| Formula | Space group | Case | Method | Result |
|---|---|---|---|---|
| HfTiCu₂Sn₄ | P4mm | - | r2SCAN meta-GGA | resistivity times mean free path along worst axis 19.6 ×10⁻¹⁶ Ω m² |
| Si₂Ge₃C | Imm2 | +2.25% shear, axes [010] and [100] | DFT (PBEsol) | lowest optical phonon at the zone centre (negative if imaginary) 88.98 cm⁻¹ |
| cadmium phosphinate | C2/c | - | r2SCAN + SOC | r2SCAN gap with the coupling 5.25 eV |
| ZnInI₃ | P4₂/nmc | - | r2SCAN+rVV10 | volume 36.2 Å³/atom |
| ZrTi₅C₆ | C2/m | - | r2SCAN meta-GGA | nearest neighbours (Ti–C) 2.14 Å; nearest neighbours (Zr–C) 2.25 Å |
| Ba₃Bi₂TeO₉(10-10) | P-3c1 | outermost layer O, subsurface BaBi, from the bulk band edges | r2SCAN meta-GGA | surface ionization energy 4.30 eV |
| Y₃RuSb₄ | Pmc2₁ | - | r2SCAN+rVV10 | formation energy -1.05 eV/atom |
| NiTi2O5 | C2/c | - | r2SCAN+U and HSE06 | static dielectric constant 28.2 |
| Na4PtSc3O8 | C2/m | - | r2SCAN meta-GGA | net magnetic moment 0.00 μB/atom |
| NaAlS2 | C2 | on the lattice of NaAlSe2 | DFT (PBEsol) | lowest optical phonon at the zone centre (negative if imaginary) 67.71 cm⁻¹; mean electronic relative permittivity 2.553; long-wavelength refractive index (mean over directions) 1.598 |
| Ni₇Pd₅ | C2/m | - | r2SCAN meta-GGA | states at the Fermi level 0.92 per eV per atom |
| Rh₃Zn | Cmmm | - | r2SCAN meta-GGA | calculated band gap 0.00 eV |
| Cs₇O | P-6m2 | - | r2SCAN meta-GGA | mean Bader basin volume (Cs) 104.2 Å³; mean Bader basin volume (O) 20.0 Å³ |
| CeRhAs | Pnma | - | revTPSS | isotropic shear modulus 46.1 GPa; isotropic Young's modulus 122 GPa; isotropic Poisson's ratio 0.329; elastic constant C11 109 GPa; elastic constant C12 77.9 GPa; elastic constant C13 101 GPa |
| MoNi₆Pd | P4/mmm | - | r2SCAN meta-GGA | resistivity times mean free path along worst axis 30.3 ×10⁻¹⁶ Ω m² |
| Sr₃Sc₂IrO₉ | P-3m1 | - | r2SCAN meta-GGA | Curie Weiss temperature -323 K |